Simulation summary

| formula | space group | method | remark | result | expt. |
|---|---|---|---|---|---|
| rhombohedral La-Pd-Al compound LaPd<sub>4</sub>Al<sub>3</sub> | R-3m | optB88-vdW | - | cell volume per atom 18.2 Å^3/atom | - |
| orthorhombic Au-Zn compound AuZn<sub>2</sub> | Cmcm | r²SCAN | - | DOS at E<sub>F</sub> 0.24 per eV per atom | - |
| hexagonal copper hydride CuH | P6<sub>3</sub>mc | r²SCAN | - | energy above the convex hull 116 meV per atom; cohesive energy E<sub>c</sub> 3.00 eV atom⁻¹; D<sub>calc</sub> 6.81 g/cm^3 | density 6.39 g/cm³ (wurtzite) |
| rhombohedral Mg-Ti-Rh compound Mg<sub>2</sub>Ti<sub>2</sub>Rh<sub>3</sub> | R-3m | r²SCAN | metallic, and in good metals electrons carry most of the heat | K/μ 2.32; longitudinal sound velocity v<sub>L</sub> 5.27 km/s; transverse acoustic velocity 2.76 km/s; average speed of sound 3.08 km/s; Debye temperature θ<sub>D</sub> 360 K; theoretical minimum κ<sub>L</sub> 0.92 W/mK | - |